Calculated properties

With r2SCAN+rVV10, we obtain for Mn2GeSe4 [I-42m] (at 300 K) a lattice thermal conductivity κ_L of 3.6 W/(m·K), an isotopically pure lattice thermal conductivity of 3.7 W/(m·K), a κ_lat (grain size 100 nm) of 2.3 W/(m·K), a thermal diffusivity of the lattice of 2.4 mm²/s, a constant-volume heat capacity of 1.53 MJ/(m³ K) and a heat-capacity-weighted anharmonic phonon linewidth as a percentage of frequency of 1.5.
Calculations on NaBrF₆ [R-3m] with optB88-vdW yield a directionally averaged hole effective mass (harmonic mean) of 3.748 m0, an elastic stiffness c11 of 55.76 GPa, an elastic stiffness c12 of 24.80 GPa, an elastic stiffness c13 of 13.90 GPa and an elastic stiffness c33 of 63.84 GPa.